crystal; space group; method; remark; result
Hf2AlN MAX phase; -; r2SCAN-L; -; volume of the unit cell (Z = 2) 124.5 Å³
wurtzite GaP; P6_3mc, hexagonal; DFT (r2SCAN); -; "volume of the unit cell 81.04 Å³; number of formula units Z 2"
Na4RaP2; R-3m, rhombohedral; r2SCAN+D3(BJ)+SOC; -; "volume of the unit cell (hexagonal axes) 536.3 Å³; number of formula units Z 3"
Zn4SSeTe2; Amm2, orthorhombic; Stillinger-Weber (force field); -; "volume of the unit cell 398.7 Å³; number of formula units Z 2"
ZrTiSb; I4/mmm; DFT (PBE); -; "volume of the unit cell (12 atoms) 248.6 Å³; volume per atom 20.72 Å³"
Fe5GaGe2; P2/c, monoclinic; DFT (r2SCAN); -; volume of the unit cell (16 atoms) 201.3 Å³
YTaPd2Sn2; Pmn21; DFT (r2SCAN); -; "volume of the unit cell 260.8 Å³; number of formula units Z 2"
TaP; P2_1/m, monoclinic; PET-OMAD-S (machine-learned potential); -; volume of the unit cell (Z = 2) 59.96 Å³
PrPdGa; Pnma; SevenNet-l3i5 (machine-learned potential); -; "volume of the unit cell 260.0 Å³; number of formula units Z 4"
Li2KInCl6; R-3, rhombohedral; optB88-vdW; -; "volume of the unit cell (hexagonal axes) 789.5 Å³; number of atoms in the cell 30"
CaMg2CrSe4; Fmmm, orthorhombic; DFT (r2SCAN); not the ground state; "volume of the unit cell 693.8 Å³; number of atoms in the cell 32"
K2TlBi2F10; P4/m, tetragonal; DFT (r2SCAN); -; volume of the unit cell (30 atoms) 491.7 Å³
SnGe; R-3m, rhombohedral; DFT (PBEsol); -; "volume of the unit cell (hexagonal axes) 345.3 Å³; number of formula units Z 6"
NaCl-type AlSb; -; DFT (PBEsol); -; volume of the unit cell (8 atoms) 184.4 Å³
Sr2TiSnO6; Pmm2; DFT (PBE); -; "volume of the unit cell 131.2 Å³; number of atoms in the cell 10"
chalcopyrite CdGeP2; -; MACE-MPA-0 (machine-learned potential); -; volume of the unit cell (16 atoms) 371.2 Å³
WCu2Zn; P4/mmm, tetragonal; DFT (LDA); -; "volume of the unit cell 50.13 Å³; number of formula units Z 1; volume per atom 12.53 Å³"
Na4SeSO8; F222, orthorhombic; DFT (LDA); -; "volume of the unit cell 703.2 Å³; number of formula units Z 4"
Al3As2Sb; P3m1, trigonal; DFT (PBE); -; "volume of the unit cell 154.2 Å³; number of atoms in the cell 6"
ordered Zr0.5Ti0.5Fe; P4/mmm, tetragonal; rMS-RPBEl; -; volume of the unit cell (4 atoms) 57.16 Å³
K14AgBiO4(PO4)4; P1, triclinic; DFT (r2SCAN); -; volume of the unit cell (40 atoms) 686.8 Å³
Mg6WO8; Fm-3m, cubic; DFT (PBEsol); -; "volume of the unit cell 611.9 Å³; number of formula units Z 4"
ZrVMo2N4; P2/m; DFT (r2SCAN); -; volume of the unit cell (Z = 1) 81.43 Å³
CsKMgS2; P-4m2; DFT (LDA); -; "volume of the unit cell 146.3 Å³; number of formula units Z 1; volume per atom 29.26 Å³"
Ba2LuFeO6; Fm-3m, cubic; r2SCAN-L; not the ground state; "volume of the unit cell 538.9 Å³; number of formula units Z 4; volume per atom 13.47 Å³"
Zr3C2N; I4/mmm, tetragonal; DFT (r2SCAN); -; "volume of the unit cell 152.8 Å³; number of atoms in the cell 12"
TlLa3O6; Ia-3; DFT (r2SCAN); -; "volume of the unit cell 1410 Å³; number of formula units Z 8"
Mo4W2CoIr; Pm, monoclinic; PET-OMat-S (machine-learned potential); -; "volume of the unit cell (8 atoms) 121.2 Å³; volume per atom 15.15 Å³"
In2Ga2Se3Te; Cm, monoclinic; DFT (LDA); -; "volume of the unit cell 437.1 Å³; number of formula units Z 2; volume per atom 27.32 Å³"
Ca8Sn3GeP8; P1, triclinic; DFT (PBEsol); -; volume of the unit cell (20 atoms) 497.2 Å³
CaS2; Immm, orthorhombic; OFR2; -; volume of the unit cell (6 atoms) 136.5 Å³
Cs2ZrI6; P6_3mc, hexagonal; r2SCAN+rVV10; -; "volume of the unit cell 776.5 Å³; number of formula units Z 2"